DFT results

formula; symmetry; method; remark; magnetic moment [μB/formula unit]
orthorhombic AgNiF4; Cmmm; WC; -; 1.11
rhombohedral ScCuGe; R3m; r²SCAN; -; 0.00
monoclinic Na3YPu2Se6; C2/m; r2SCAN+rVV10; -; 10.00
orthorhombic OsAs2Se; Pnnm; r²SCAN; -; 0.00
tetragonal Cs3MgBrCl4; I4/mcm; r2SCAN+rVV10; -; 0.00
tetragonal Na3Mn3BiP2; P4/nmm; r2SCAN+rVV10; -; 0.00
monoclinic iron sesquioxide (Fe2O3); C2/m; HSE06+D3; -; 0.00
cubic CsAl2I6F; Pa-3; r²SCAN; -; 0.00
Cs3LiHg2F9; P-3m1; r²SCAN; -; 1.00
Sr2CuTeO6; I4/m; r²SCAN; -; 0.00
monoclinic PtSnI8; C2; r2SCAN+rVV10; -; 0.00
CdBe3Se4; Pmn21; HSE; -; 0.00
orthorhombic rubidium tetrachlorocuprate(II) (Rb2CuCl4); Cmce; r²SCAN; -; 1.00
cubic Ho3Au3Sb4; I-43d; GGA-PBE; 4f moments left out; 0.00
orthorhombic CrCu5; Cmmm; optB88-vdW; not the ground state; 3.83
rhombohedral nickel phosphorus triselenide (NiPSe3); R-3; r2SCAN+rVV10; -; 0.00